Simulation summary

trigonal BiAlSbO6 (P-31c), 121Sb Mössbauer spectroscopy by DFT (r2SCAN) => Sb IS vs. InSb 8.07 mm/s, Mössbauer quadrupole coupling of antimony -2.46 mm/s, EFG Vzz (Sb) 5.61 ×10²¹ V/m², EFG asymmetry parameter η at the Sb site 0.00